Mg3Si2Te6 (space group P-31c) by an optimally tuned hybrid (PBE-based, with a spin-orbit correction) → calculated optimally tuned hybrid-functional separation between the lowest direct gap and the fundamental gap 0.00 eV
K2SiF6 (space group P-3m1) by an optimally tuned hybrid (PBE-based) → calculated optimally tuned hybrid-functional separation between the lowest direct gap and the fundamental gap 0.01 eV, tuned amount of Fock exchange in the short range 47.3 %, spread Ω of the Wannier function used in the optimal tuning 0.97 Å²
tin monoxide (space group P213) by an optimally tuned hybrid (PBE-based, with a spin-orbit correction) → calculated optimally tuned hybrid-functional separation between the lowest direct gap and the fundamental gap 0.00 eV
ordered Mg0.5Zn0.5O (space group Pmc21) by an optimally tuned hybrid (PBE-based, with a spin-orbit correction) → calculated optimally tuned hybrid-functional separation between the lowest direct gap and the fundamental gap 0.00 eV